DFT results

HSE06 gives a Pb-for-Al substitution in a-Al₄₀O₆₀ (at.%) (remark: this method missed its lab check; a learned potential made the glass) a standard deviation over sites of the vertical level above valence band (charge +1 to 0) of 0.40 eV, a standard deviation over sites of the vertical level above valence band (charge 0 to +1) of 0.62 eV, a standard deviation over sites of the vertical level above valence band (charge 0 to -1) of 0.62 eV and a standard deviation over sites of the vertical level above valence band (charge -1 to 0) of 0.49 eV.
r²SCAN predicts that CaAu2Sn (space group Fm-3m) has an interband ε2 (0.5 eV) of 33, an interband ε2 (0.75 eV) of 71, an interband ε2 (1 eV) of 50, an interband ε2 (1.25 eV) of 61, an interband ε2 (1.5 eV) of 32 and an interband ε2 (2 eV) of 8.3.
r²SCAN predicts that TaNb₆Au (space group Amm2) has a bulk modulus of 186 GPa.
r²SCAN predicts that Ag₅AuZn₄ (space group C2/m) has a plasma frequency of 6.03 eV, a rms Fermi velocity of 9.80 ×10⁵ m/s, a resistivity times mean free path of 14.0 ×10⁻¹⁶ Ω m², a lowest plasma frequency of 5.70 eV, a highest plasma frequency of 6.33 eV and a resistivity times mean free path along best axis of 12.0 ×10⁻¹⁶ Ω m².
r2SCAN and r2SCAN+rVV10 predicts that Sr₃Sc₂Bi₄ (space group C2/m) has a highest polar longitudinal frequency of 243 cm-1.
r2SCAN+rVV10 gives the P-4m2 CdZnTe₂(100) [zincblende (110)]/P-4m2 HgCdTe₂(100) [zincblende (110)] interface, coincidence cell 3 (remark: not checked against measurements) a valence offset (film less substrate) of -0.12 eV and a conduction offset (film less substrate) of 0.95 eV.
r²SCAN gives ordered Hf₂.₅Ti₀.₅Zn₂ (space group P4/mmm) an electrons per atom (filled shells, Hf 5d) of 3.5, a band centre from the Fermi level (filled shells, Hf 5d) of -1.78 eV, an electrons per atom (filled shells, Ti 3d) of 2.9, a band centre from the Fermi level (filled shells, Ti 3d) of -1.04 eV, an electrons per atom (filled shells, Zn 3d) of 9.9 and a band centre from the Fermi level (filled shells, Zn 3d) of -7.33 eV.
r2SCAN+rVV10 predicts that TlPbTeI (space group R3m) has a mean Bader basin volume (Tl) of 34.1 Å³, a mean Bader basin volume (Pb) of 28.4 Å³, a mean Bader basin volume (Te) of 42.7 Å³ and a mean Bader basin volume (I) of 47.0 Å³.
r²SCAN predicts that Sr₂Mg₃AgSn₄ (space group P-4m2) has a states at Fermi level with spin-orbit coupling of 0.28 per eV per atom.
GGA-PBEsol gives Y₃Lu₃Ta₂O₁₄ (space group C2) an electron effective mass of 1.19 m_e.
r²SCAN gives Dy₃BiO₇ (space group Cmcm) a formation energy of -3.0 eV/atom.
r2SCAN+rVV10 predicts that Fm-3m YB₁₂(100) grown on P2₁/c Ca₃WO₆(010) (remark: this method failed a lab check: work of separation) has a work of separation of 1.97 J/m².
r²SCAN predicts that AgBF₄ (space group Cmcm) has an electron density of states mass of 0.64 m_e, an effective density of conduction states at 300 K of 1.3e+19 per cm³, a distance to the next conduction band of 1.68 eV, a hole mass of 8.9 m_e, a hole density of states mass of 22 m_e and an effective density of valence states at 300 K of 2.6e+21 per cm³.
r²SCAN predicts that NaBa₃SbO₆ (space group R-3c) (at 600 kelvin) has a lattice thermal conductivity within one 100 nm grain (a) of 1.6 W/(m K), a lattice thermal conductivity within one 100 nm grain (b) of 1.6 W/(m K) and a lattice thermal conductivity within one 100 nm grain (c) of 1.9 W/(m K).
r2SCAN with HSE06 band edges predicts that a Eu-for-La substitution in La₂ZnPtO₆ (space group P2₁/c) (under the most favorable growth conditions for the defect) has a formation energy with Fermi level in mid gap of 0.16 eV.
r²SCAN gives PuReB₄ (space group Pbam) a magnetic moment of 0.0 μB/atom.
r2SCAN + spin-orbit coupling gives holes in HgCdTe2 (space group Cm) (remark: The undoped crystal's own electrons and holes change the coefficient by 10 μV/K or more up to 10¹⁸ per cm³ at 300 K, up to 10¹⁹ at 600 K and up to 10²⁰ at 900 K, and the second set's often at heavier doping and lower temperature too. Those values, of which some even have their sign reversed, hang on the gap, and on giving electrons and holes the same relaxation time. r2SCAN usually makes a gap too narrow. HSE06 gives these bands a gap of 0.45 eV) a Seebeck coefficient at 600 K (doping 1e+18 per cm³) of -85 μV/K, a Seebeck coefficient at 600 K (doping 1e+19 per cm³) of 228 μV/K, a Seebeck coefficient at 600 K (doping 1e+20 per cm³) of 172 μV/K and a Seebeck coefficient at 600 K (doping 1e+21 per cm³) of 53 μV/K.
r²SCAN gives CsTl₃(SeO₃)₂ (space group P-3) an energy above hull of 40 meV/atom, a cohesive energy of 3.46 eV/atom, a density of 6.42 g/cm³ and a formation energy with spin-orbit coupling of -1.000 eV/atom.
MS2 predicts that Ta₃In (space group P4/mmm) (ε_biax = -2.4% in the (100) plane) has a density of states within about 0.2 eV of the Fermi level of 0.590 states/eV per atom, a mean Fermi velocity of 3.568 10⁵ m/s, an energy relative to the unstrained cell of 15.31 meV/atom and a mean in-plane stress, positive in tension of -5.388 GPa.
rVV10 predicts that an isolated sheet of MnGeCl₄ (space group C2/m) (2-layer) has a cleavage energy of 0.3 J/m2.
r²SCAN gives Zr2MnFe (space group P4/mmm) a magnetisation of 0.57 T and a spin polarisation at Fermi level of -43 %.
r2SCAN with HSE06 band edges predicts that As on S's site in RbBS3 (space group P21/c) (site 4e at 0.43 0.68 0.67) has a zero phonon line (electron capture at charge 0) of 2.09 eV, a relaxation energy (electron capture at charge 0) of 1.08 eV, a mean phonon energy (electron capture at charge 0) of 24 meV, a lower bound on the Huang Rhys factor (electron capture at charge 0) of 44.9, a classical barrier to nonradiative capture (electron capture at charge 0) of 0.24 eV and an emission peak if radiative (electron capture at charge 0) of 1.01 eV.
HSE06 predicts that K₂MoO₄ (space group C2/m) has a calculated band gap of 6.0 eV.
r2SCAN shifted to the HSE06 gap gives AlNbO₄ (space group C2/m) an onset of direct absorption at 1 per μm of 5.01 eV, a calculated onset above band gap of 0.49 eV, an onset of direct absorption at 10 per μm of 5.64 eV, a direct absorption at 589 nm of 0.00 per μm and an efficiency of an ideal solar cell 0.5 μm thick by direct absorption of 0.0 %.
r²SCAN gives LaAu₂InAl (space group P4/nmm) a states at Fermi level with spin-orbit coupling of 0.57 per eV per atom.
r²SCAN predicts that Na₂C₂O₄N₈·3H₂O (space group C2) has a mean on site force constant (Na) of 52 N/m, a mean on site force constant (C) of 741 N/m, a mean on site force constant (O) of 453 N/m, a mean on site force constant (N) of 641 N/m and a mean on site force constant (H) of 277 N/m.
r2SCAN with HSE06 band edges gives the Ca self-interstitial in CaZr(SO₄)₃ (space group R3c) (under the most favorable growth conditions for the defect) (remark: further charges may be stable) a formation energy with Fermi level in mid gap of 2.40 eV.
r2SCAN+U predicts that LiMnCr₂F₈ (space group Cmm2) has a magnetisation of 0.16 T.
r²SCAN predicts that AlPOSe3 (space group P1) has a calculated smallest direct gap of 2.473 eV.
GGA-PBEsol gives RbNaMg2P2 (space group P4mm) (on the lattice of KNaMg2P2) a lowest optical phonon at the zone centre (negative if imaginary) of 96.61 cm⁻¹, a mean electronic relative permittivity of 6.765 and a long-wavelength refractive index (mean over directions) of 2.601.
r2SCAN+U predicts that GaCrV₂O₆ (space group R3) has a shear modulus of 77.9 GPa, a Young's modulus of 210 GPa, a Poisson ratio of 0.35, a density of 5.33 g/cm³, a hydrostatic bulk modulus of 228 GPa and a universal anisotropy index of 0.41.
HSE06 predicts that Ni₂(SeO₃)F₂ (space group Pnma) has a sizes of the largest moments within atomic spheres (Ni) of 1.74 μB.